{"formula": "CuAlSeS", "sg": "I212121", "xc": "r2SCAN meta-GGA", "constant-volume heat capacity at 50 K [J/(mol K)]": 25.6, "constant-volume heat capacity at 100 K [J/(mol K)]": 52.4, "constant-volume heat capacity at 200 K [J/(mol K)]": 79.2, "constant-volume heat capacity at 298 K [J/(mol K)]": 89.2, "constant-volume heat capacity at 600 K [J/(mol K)]": 96.8, "constant-volume heat capacity at 1000 K [J/(mol K)]": 98.8}